First-principles data

crystal & symmetry & functional & remark & result \\
\hline
monoclinic VCu₄ & C2/m, monoclinic & GGA-PBEsol & not the ground state & volume of the conventional unit cell 117.8 Å³; number of atoms in the cell 10; volume per atom 11.78 Å³ \\
trigonal CsLuF₄ & P3̄m1, trigonal & HSE06 & - & volume of the conventional unit cell (Z = 2) 217.4 Å³ \\
orthorhombic SrCaRu₂P₂ & Imma, orthorhombic & r²SCAN & - & volume of the conventional unit cell (24 atoms) 553.2 Å³ \\
orthorhombic BaPbAl₄Se₄Te₄ & C222, orthorhombic & GGA-PBEsol & - & volume of the conventional unit cell (Z = 2) 839.9 Å³ \\
orthorhombic Nb₃CON & Imm2, orthorhombic & r²SCAN & - & volume of the conventional unit cell 281.2 Å³; number of atoms in the cell 24 \\
hexagonal BaFe₂Si & P6₃/mmc, hexagonal & GGA-PBEsol & doubtful & volume of the conventional unit cell 158.4 Å³; number of atoms in the cell 8 \\
monoclinic Rb₃AlO₃ & C2/m, monoclinic & r²SCAN & - & volume of the conventional unit cell 544.3 Å³; number of formula units Z 4 \\
orthorhombic Cs₂AgIBr₂ & Pnma, orthorhombic & HSEsol & - & volume of the conventional unit cell (Z = 4) 967.2 Å³; volume per atom 40.30 Å³ \\
α-cristobalite SiO2 & P41212 & PET-OMat-S (machine-learned potential) & - & volume of the conventional unit cell 183.2 Å³; number of atoms in the cell 12 \\
monoclinic Sn₂TiTe₆ & C2/m, monoclinic & r²SCAN+rVV10 & - & volume of the conventional unit cell 557.0 Å³; number of formula units Z 2 \\
PtInSn & F-43m & r²SCAN & - & volume of the conventional unit cell (Z = 4) 266.0 Å³ \\
Sn5Si2Ge3 & R3m & GFN1-xTB (tight binding) & - & volume of the conventional unit cell (hexagonal axes, 30 atoms) 845.7 Å³ \\
Y2ZnGa2O7 & Pnnm & r²SCAN & - & volume of the conventional unit cell (48 atoms) 589.0 Å³ \\
orthorhombic NbCuNi & Pma2, orthorhombic & r²SCAN & - & volume of the conventional unit cell 157.6 Å³; number of formula units Z 4; volume per atom 13.13 Å³ \\
tetragonal LaY₂Cu & P4/mmm, tetragonal & MACE-MPA-0 (machine-learned potential) & - & volume of the conventional unit cell (4 atoms) 111.8 Å³ \\
orthorhombic Ce₂S₂Cl₅ & Cmmm, orthorhombic & SevenNet-0 (machine-learned potential) & - & volume of the conventional unit cell 621.6 Å³; number of formula units Z 2 \\